Q: What does r2SCAN give for Zn4SeS3 [R3m] (at 600 K)?
A: The cubic forces at classical thermal displacements percent of harmonic is 30, the four phonon percent of heat carrying phonons scattering is 24 and the tunnelling percent of conductivity is 3.

Q: What does r2SCAN give for SbO(AsO₄) [C2/c] (at T = 300 K)?
A: The cubic forces at classical thermal displacements percent of harmonic is 15, the four phonon percent of heat carrying phonons scattering is 14 and the tunnelling percent of conductivity is 3.

Q: What does r2SCAN+rVV10 give for AgInTeSe [I2₁2₁2₁] (at T = 300 K)?
A: The cubic forces at classical thermal displacements percent of harmonic is 25, the four phonon percent of heat carrying phonons scattering is 35 and the tunnelling percent of conductivity is 15.

Q: What does r2SCAN+rVV10 give for CrP₂S₆ [R3] (at T = 300 K)?
A: The cubic forces at classical thermal displacements percent of harmonic is 18, the four phonon percent of heat carrying phonons scattering is 5 and the tunnelling percent of conductivity is 1.

Q: What does r2SCAN+rVV10 give for Cu₃TaTe₃Se [R3m] (at T = 600 K)?
A: The cubic forces at classical thermal displacements percent of harmonic is 26, the four phonon percent of heat carrying phonons scattering is 13 and the tunnelling percent of conductivity is 3.

Q: What does r2SCAN give for orthorhombic BiTaO₄ (at T = 600 K)?
A: The cubic forces at classical thermal displacements percent of harmonic is 19, the four phonon percent of heat carrying phonons scattering is 18 and the tunnelling percent of conductivity is 37.

Q: What does r2SCAN+rVV10 give for ZnGa₂Te₃S [P1] (at T = 600 K)?
A: The cubic forces at classical thermal displacements percent of harmonic is 26, the four phonon percent of heat carrying phonons scattering is 15 and the tunnelling percent of conductivity is 2.

Task: estimate the r2SCAN+rVV10 result for KGeH [P2₁/m] (at T = 300 K).
Answer: cubic forces at classical thermal displacements percent of harmonic 23, four phonon percent of heat carrying phonons scattering 11 and tunnelling percent of conductivity 4

Task: estimate the r2SCAN result for Ta3S2 [Aem2] (at 300 K).
Answer: cubic forces at classical thermal displacements percent of harmonic 12, four phonon percent of heat carrying phonons scattering 2 and tunnelling percent of conductivity 1

Task: estimate the r2SCAN result for Rb₃VO(CO₃)(O₂)₂ [Cm] (at T = 300 K).
Answer: cubic forces at classical thermal displacements percent of harmonic 16

Task: estimate the r2SCAN+U result for CaLaCrTiO₆ [Pc] (at T = 600 K).
Answer: cubic forces at classical thermal displacements percent of harmonic 18, four phonon percent of heat carrying phonons scattering 11 and tunnelling percent of conductivity 31

Task: estimate the r2SCAN+rVV10 result for InPSe₂S₂ [P1] (at T = 600 K).
Answer: cubic forces at classical thermal displacements percent of harmonic 23, four phonon percent of heat carrying phonons scattering 21 and tunnelling percent of conductivity 5

Q: What does r2SCAN give for Hg2Mo2O7 [P-1] (at 300 K)?
A: The cubic forces at classical thermal displacements percent of harmonic is 15, the four phonon percent of heat carrying phonons scattering is 18 and the tunnelling percent of conductivity is 17.

Task: estimate the r2SCAN result for K2CdAu4S4 [Ibam] (at 300 K).
Answer: cubic forces at classical thermal displacements percent of harmonic 24, four phonon percent of heat carrying phonons scattering 28 and tunnelling percent of conductivity 27

Q: What does r2SCAN+rVV10 give for Ca4Te2SeS [P2/m] (at 600 K)?
A: The cubic forces at classical thermal displacements percent of harmonic is 26, the four phonon percent of heat carrying phonons scattering is 13 and the tunnelling percent of conductivity is 7.

Task: estimate the r2SCAN result for CaFe2O4-type BaGd₂O₄ (at T = 300 K).
Answer: cubic forces at classical thermal displacements percent of harmonic 15, four phonon percent of heat carrying phonons scattering 6 and tunnelling percent of conductivity 9